When Cs2Ni3S4 (space group P6_3/mmc) is calculated with r²SCAN+rVV10, the free path beyond which half of the heat is carried at 300 K by the Boltzmann equation in r2SCAN is 25.2 nm, the mean lattice thermal conductivity with one isotope of each element at 300 K by the Boltzmann equation in r2SCAN is 3.26 W/(m K), the share of the heat-carrying phonons' scattering that is by four-phonon collisions at 300 K by the Boltzmann equation in r2SCAN is 8 % and the lattice thermal conductivity in its best direction at 300 K by the Boltzmann equation in r2SCAN is 4.36 W/(m K).